DFT results

cubic AgCr2Te4 in Fd-3m, no. 227 | r²SCAN+rVV10 | maximum phonon wavenumber 243 1/cm | average phonon frequency 135 1/cm | equivalent Debye temperature for the first phonon frequency moment 258 K | max. phononic bandgap width 42 1/cm | zero-point energy 25.0 meV/atom | specific heat cv at 298 K 0.232 J g⁻¹ K⁻¹
monoclinic manganese phosphorus trisulfide (001) deposited on corundum-type Mg4Nb2O9(0001) | r²SCAN+rVV10 with HSE06 band edges | hole barrier from MnPS3 into Mg4Nb2O9 -0.363 eV | electron barrier from Mg4Nb2O9 into MnPS3 -2.62 eV
tetragonal AgCd2AlO4 (110) in I-42m, no. 121, top layer O, then 2 Cd, from the bulk band edges | HSE06 | surface EA 5.0 eV
L10 CoPt in P4/mmm, no. 123 | r2SCAN | cobalt 3d density of states at the Fermi energy per eV per cobalt atom 0.95 | platinum 5d density of states at the Fermi energy per eV per platinum atom 0.27
YAl0.25In0.75O3/BaTi0.25Ge0.75O3 interface, (001) orientation, at the in-plane lattice constant of PrScO3 | a dielectric-dependent hybrid+SOC (remark: this method failed a lab check: barrier for electrons) | electron barrier from YAl0.25In0.75O3 into BaTi0.25Ge0.75O3 -2.073 eV
rhombohedral Mg2Ir3Si in R-3m, no. 166 | r2SCAN | elastic modulus c11 326 GPa | elastic modulus c12 147 GPa | elastic modulus c13 115 GPa | elastic modulus c33 325 GPa | elastic modulus c44 65.8 GPa | elastic modulus c14 21.5 GPa
hexagonal NbNi2Zn in P6_3/mmc, no. 194 | r2SCAN | ΔHf -0.2 eV/atom
monoclinic K2Sn5Cl12 in C2/m, no. 12 | r²SCAN+rVV10 | minimum tin–chlorine bond distance d_min 2.55 Å | minimum potassium–chlorine bond distance d_min 3.04 Å